Calculated properties

anti-Ruddlesden–Popper Bi2Ca4O by r2SCAN+rVV10 -> gravimetric heat capacity at constant volume (298 K) 0.276 J g⁻¹ K⁻¹
monoclinic SnTiO4 in #8 by r²SCAN -> gravimetric heat capacity at constant volume (298 K) 0.480 J g⁻¹ K⁻¹